Computed values

## Pb2ZnF6 in P42/ncm, #138
r2SCAN shifted to the HSE06 gap with spin–orbit coupling results
long-wavelength refractive index: 1.77
optical dielectric constant: 3.13
refractive index n (λ = 589 nm): 1.79
long-wavelength Δn: 0.026
birefringence (λ = 589 nm): 0.027
V-number: 44

## CsNaCeF6 in P-31c, #163
r²SCAN results
average volume of cesium atoms by Bader partitioning: 38.5 Å^3
average volume of sodium atoms by Bader partitioning: 8.3 Å^3
average volume of cerium atoms by Bader partitioning: 16.1 Å^3
average volume of fluorine atoms by Bader partitioning: 19.0 Å^3

## Hf4AlGe7 in I-4m2
r²SCAN results
cell volume per atom: 17.6 A^3/atom

## NiSi3P4 in I-42m, #121
r²SCAN results
centroid of the Ni-projected phonon DOS: 211 1/cm
centroid of the Si-projected phonon DOS: 344 1/cm
centroid of the P-projected phonon DOS: 334 1/cm

## TiVN in P3m1, #156
PET-OMat-S (machine-learned potential) results
enthalpy of formation: -1.15 eV atom⁻¹

## ZnCo3O7 in R-3
HSE06 results
calculated bandgap energy: 2.31 eV

## In4Al4As3Sb5 in Fmm2, #42, neutral As antisite on the Al site (next to 2 As and 2 Sb), periodic cell with 32 atoms
r²SCAN results
calculated HOMO-LUMO energy gap ΔE_HL: 0.000 eV

## alpha-CdP2O6
HSE06 results
calculated bandgap energy: 6.06 eV

## Ta2O5 in C2/m, #12
r²SCAN results
calculated bandgap energy: 2.84 eV
observed: Ta2O5 (phase not stated): band gap 4.2 eV (300 K)

## Pb3O2Br2 in Pnma
r2SCAN+rVV10 results
Pugh's ratio B/G: 2.02
P-wave velocity V_P: 2.46 km/s
sound velocity v_T (shear mode): 1.34 km/s
mean acoustic wave velocity: 1.50 km/s
T_Debye: 152 K
glass limit of κ_lat: 0.33 W/m·K

## K2PuO3 in C2/m, #12
HSE06 results
calculated direct band gap: 2.88 eV

## MnO2 in Fd-3m
r2SCAN+U results
E above hull: 67 meV atom⁻¹
density: 4.40 g/cc
observed: MnO2 (phase not stated): density 5 g/cm³ (298 K)